First-principles data

Compound; Space group; Functional; Result
KMgBr3; Pnma; GGA-PBE; "cell volume V 601.0 Å³; number of atoms in the cell 20"
cesium selenide (Cs2Se); P6_3/mmc; PET-OMAD-S (machine-learned potential); "cell volume V 234.6 Å³; number of atoms in the cell 6"
Cs2LiMnC6N6; Fm-3m; SevenNet-0 (machine-learned potential); cell volume V (Z = 4) 1251 Å³
GaIn3N3As; P3m1; PET-OMAD-S (machine-learned potential); "cell volume V (Z = 1) 135.6 Å³; volume per atom 16.95 Å³"
InGaS3; R32; MACE-MPA-0 (machine-learned potential); cell volume V (hexagonal axes, 30 atoms) 620.6 Å³
Hf2Ti7; Amm2; LDA; "cell volume V 304.5 Å³; number of formula units Z 2; volume per atom 16.92 Å³"
NbS2H; R3m; rVV10; "cell volume V (hexagonal axes) 185.5 Å³; number of formula units Z 3; volume per atom 15.46 Å³"
Ta6Fe7; R-3m; GGA-PBE; "cell volume V (hexagonal axes, 39 atoms) 548.0 Å³; volume per atom 14.05 Å³"
CaPtSi; P4/nmm; GAM; cell volume V (6 atoms) 122.9 Å³
PdCd; Pnma; SevenNet-0 (machine-learned potential); cell volume V (Z = 4) 140.7 Å³
CuAl; P4_2/mmc; GGA-PBEsol; cell volume V (8 atoms) 105.6 Å³
PtPdNi2; R-3m; SevenNet-0 (machine-learned potential); "cell volume V (hexagonal axes, Z = 3) 161.4 Å³; volume per atom 13.45 Å³"
MgCdHg2S4; R3m; r²SCAN; "cell volume V (hexagonal axes) 601.6 Å³; number of formula units Z 3"
MgCdZn2Te4; R3m; PET-MAD-S 1.6 (machine-learned potential); "cell volume V (hexagonal axes) 753.1 Å³; number of formula units Z 3"
TmAgP2Se6; P-31c; r²SCAN+rVV10; "cell volume V 501.2 Å³; number of formula units Z 2; volume per atom 25.06 Å³"
Ti2Ni3; C2/m; SOGGA; "cell volume V 122.2 Å³; number of atoms in the cell 10; volume per atom 12.22 Å³"
Nb5Ge3C; P6_3/mcm; r²SCAN; cell volume V (Z = 2) 275.8 Å³
rock-salt lanthanum arsenide; Fm-3m; PET-OMat-S (machine-learned potential); "cell volume V (Z = 4) 237.8 Å³; volume per atom 29.72 Å³"
Zr4CN; I41md; r²SCAN; cell volume V (24 atoms) 399.8 Å³
TaW2Mo; P2/m; GGA-PBE; "cell volume V 65.53 Å³; number of formula units Z 1"
Li2BiAsCl12; P-1; GGA-PBE; "cell volume V 416.8 Å³; number of formula units Z 1"
Pb2HgSnTeSe3; Pm; PET-MAD-S 1.6 (machine-learned potential); "cell volume V 234.2 Å³; number of formula units Z 1; volume per atom 29.28 Å³"
CaCu2P2; I4/mmm; GGA-PBEsol; cell volume V (10 atoms) 151.4 Å³
FrHoCdSe3; Cmcm; r²SCAN+rVV10; "cell volume V 754.8 Å³; number of atoms in the cell 24; volume per atom 31.45 Å³"